{"compound": "rhombohedral Sr6CaZr(BO3)6", "space_group": "No. 148", "system": "hole carriers", "method": "r2SCAN + spin-orbit coupling", "remark": "The holes are so heavy that they may hop rather than move in bands, which the calculation assumes", "Seebeck coefficient at 900 K (doping 1e+18 per cm³) [μV/K]": 848, "Seebeck coefficient at 900 K (doping 1e+19 per cm³) [μV/K]": 649, "Seebeck coefficient at 900 K (doping 1e+20 per cm³) [μV/K]": 451, "Seebeck coefficient at 900 K (doping 1e+21 per cm³) [μV/K]": 253}
{"compound": "NaSrAs", "space_group": "P-62m", "system": "holes", "method": "r2SCAN + spin-orbit coupling", "Seebeck coefficient at 900 K (doping 1e+18 per cm³) [μV/K]": 683, "Seebeck coefficient at 900 K (doping 1e+19 per cm³) [μV/K]": 486, "Seebeck coefficient at 900 K (doping 1e+20 per cm³) [μV/K]": 300, "Seebeck coefficient at 900 K (doping 1e+21 per cm³) [μV/K]": 167}
{"compound": "orthorhombic MgCd3Te4", "space_group": "No. 38", "system": "electron transport", "method": "HSE06 + spin-orbit coupling", "Seebeck coefficient at 900 K (doping 1e+18 per cm³) [μV/K]": -374, "Seebeck coefficient at 900 K (doping 1e+19 per cm³) [μV/K]": -189, "Seebeck coefficient at 900 K (doping 1e+20 per cm³) [μV/K]": -68}
{"compound": "21R-carborundum", "space_group": "No. 160", "system": "electron transport", "method": "HSE06 + spin-orbit coupling", "Seebeck coefficient at 900 K (doping 1e+19 per cm³) [μV/K]": -439, "Seebeck coefficient at 900 K (doping 1e+20 per cm³) [μV/K]": -243, "Seebeck coefficient at 900 K (doping 1e+21 per cm³) [μV/K]": -87}